When LiAuCl2 (lithium gold chloride) (R-3m, No. 166) (gap: HSE06, wavelength: 589, thickness: 500) is calculated with HSE06 (with PBE's spin-orbit coupling added), the computed difference between the minimum direct and fundamental band gaps including spin–orbit coupling is 0.58 eV.